SrPdPt2O6 [Cmmm] / DFT-r2SCAN / electron effective mass along [001] 1.9 m₀ / m_e*[100] 2.2 m₀ / electron effective mass along the b axis 3.5 m₀
Rh3Sn [Fmmm] / DFT-HSE06 / computed band gap 0.00 eV
BiCdS2Br [C2/m], lead dopant on a bismuth site, defect formation energy minimized over growth conditions / r²SCAN with HSE06 band edges (remark: further charges may be stable) / formation energy in the +1 charge state with the Fermi level at the valence band maximum 0.96 eV / formation energy in the -1 charge state with the Fermi level at the valence band maximum 1.76 eV
MgGe2O5 [P-1] / DFT-HSE06 / computed band gap 4.66 eV